Computed values

Compound, Symmetry, Functional, Bulk modulus B [GPa]
Hf3TaC4, C2/m, r²SCAN, 270
TaNbCrRu, P4mm, r²SCAN, 247
KZnGaSi3As2Se, P3m1, r²SCAN, 55
Zr3ZnC, Pm-3m, r²SCAN, 138
Ba2Ge5N8, Pmn2_1, r²SCAN, 133
Hg3TeSe2, Cc, r2SCAN+rVV10, 49
TaCoB2, Pnma, r²SCAN, 314
NaBC7, Pm, r²SCAN, 110